Compound & Symmetry & System & Functional & Remark & Result \\
\hline
Cr2Ir3B5 & Imm2 & - & r2SCAN meta-GGA & - & ⟨q$_{Bader}$⟩(Cr) 1.10 e; ⟨q$_{Bader}$⟩(Ir) -0.49 e; ⟨q$_{Bader}$⟩(B) -0.15 e \\
cubic Ar (100)/rhombohedral BaTiF$_6$ (10$\bar{1}$0) heterointerface & - & - & r2SCAN+rVV10 with HSE06 band edges & - & valence band offset E$_v$(Ar) − E$_v$(BaTiF$_6$) -0.278 eV; conduction band offset E$_c$(Ar) − E$_c$(BaTiF$_6$) 3.50 eV \\
AgCuIn$_2$Se$_2$S$_2$ & P1, triclinic & - & r2SCAN+rVV10+SOC & - & atomic volume 24.1 Å^3/atom \\
CsRb$_2$Mg$_3$H$_9$ & R3m, rhombohedral & - & DFT (PBEsol) & - & calculated energy gap 2.65 eV \\
eta-TiNi$_3$ & P6$_3$/mmc, hexagonal & - & r2SCAN meta-GGA & - & ħω_p 2.0 eV; root mean square electron velocity on the Fermi surface 0.31 ×10⁶ m/s; N(E$_F$) for both spins 0.18 per eV per atom; λ$_{ep}$ 0.08; λ$_{tr}$ 0.09; energy below which phonons contribute 50% of the transport coupling constant λ$_{tr}$ 26 meV \\
BiInSe$_3$ & R3m, rhombohedral & - & r2SCAN + SOC & The undoped crystal's own electrons and holes change the coefficient by 10 μV/K or more up to 10¹⁸ per cm³ at 600 K and up to 10¹⁹ at 900 K, and the second set's often at heavier doping and lower temperature too. Those values hang on the gap, and on giving electrons and holes the same relaxation time. r2SCAN usually makes a gap too narrow. HSE06 gives these bands a gap of 0.64 eV & undoped a-axis Seebeck coefficient at 600 K -118 uV/K; undoped a-axis Seebeck coefficient at 900 K -106 uV/K; intrinsic Seebeck coefficient along the c axis at 300 K 175 uV/K; intrinsic Seebeck coefficient along the c axis at 600 K 160 uV/K; intrinsic Seebeck coefficient along the c axis at 900 K 137 uV/K \\
RbTe & Pbam, orthorhombic & - & r2SCAN meta-GGA & - & calculated smallest valence-to-conduction band gap at the same k-point 1.238 eV \\
GeSi$_2$ & P3m1, trigonal & - & DFT-LDA & doubtful: it includes the strain energy of another functional's geometry & formation energy from the elements 0.02 eV per atom \\
Ag$_2$BaSiTe$_4$ & I222, orthorhombic & temperature: 300 & Boltzmann equation in PET-MAD, on a structure that the potential relaxed and DFT didn't & - & mode-averaged relative phonon linewidth ⟨Γ/ω⟩ (MLFF + BTE, 300 K) 18.09 % \\
Cs$_3$Sb$_2$Br$_9$ & P$\bar{3}$m1, trigonal & - & vdW-DF-cx & - & formation energy from the elements -1.23 eV per atom \\
MgPtPdGa & Pmmm, orthorhombic & - & PBEsol+DMFT & - & largest local d moment surviving at long times in the paramagnet 0.023 Bohr magnetons; maximum equal-time d-shell moment 0.648 Bohr magnetons; QP mass enhancement 1.008 \\
YScPTe & R3m, rhombohedral & - & r2SCAN meta-GGA & - & mean atoms-in-molecules (AIM) basin volume for Y 16.7 Å^3; mean atoms-in-molecules (AIM) basin volume for Sc 11.5 Å^3; mean atoms-in-molecules (AIM) basin volume for P 30.1 Å^3; mean atoms-in-molecules (AIM) basin volume for Te 37.5 Å^3 \\